DFT results

Within r2SCAN+rVV10 with HSE06 band edges, P21/c Ca3WO6(001) on F-43m ZnTe(110) is found to have a ΔEv (film relative to the substrate) of -3.12 eV and a ΔEc (film relative to the substrate) of -0.534 eV.

Na₃PaU₂Se₆ in C2/m was studied in r2SCAN+rVV10, where its N(EF) equals 0.42 per eV per atom.

Within DFT (PBEsol), GeSi₈C in R3m is found to have a mean atomic volume of 18.3 Å³ per atom.

TiFePdGa in F-43m was studied in DFT (r2SCAN), where its ε2^inter(0.5 eV) equals 73, its ε2^inter(0.75 eV) equals 40, its ε2^inter(1 eV) equals 35, its ε2^inter(1.25 eV) equals 27, its ε2^inter(1.5 eV) equals 26 and its ε2^inter(2 eV) equals 20.